Formula & Symmetry & Functional & Result \\
\hline
Y2Pt4InAl & P-3m1 & r2SCAN & convex hull distance ΔE$_{hull}$ 42 meV per atom; atomisation energy per atom 5.77 eV per atom; density of states at the Fermi level 0.50 per eV per atom; band value of the electronic specific heat coefficient 9.36 mJ/(mol K²); density ρ 11.74 g/cm3; formation energy E$_{f}$ calculated with spin–orbit coupling (SOC) -1.116 eV per atom \\
ScZnAl$_{2}$ & Cmcm & r2SCAN & convex hull distance ΔE$_{hull}$ 49 meV per atom; atomisation energy per atom 3.57 eV per atom; density of states at the Fermi level 0.28 per eV per atom; band value of the electronic specific heat coefficient 2.60 mJ/(mol K²); density ρ 4.06 g/cm3 \\
MnNiPd3 & Cmcm & r2SCAN & convex hull distance ΔE$_{hull}$ 47 meV per atom; atomisation energy per atom 4.28 eV per atom; density of states at the Fermi level 0.58 per eV per atom; band value of the electronic specific heat coefficient 6.90 mJ/(mol K²); density ρ 10.26 g/cm3 \\
Ba$_{3}$In$_{4}$ & Immm & r2SCAN & convex hull distance ΔE$_{hull}$ 29 meV per atom; atomisation energy per atom 2.83 eV per atom; density of states at the Fermi level 0.13 per eV per atom; band value of the electronic specific heat coefficient 2.17 mJ/(mol K²); density ρ 5.26 g/cm3 \\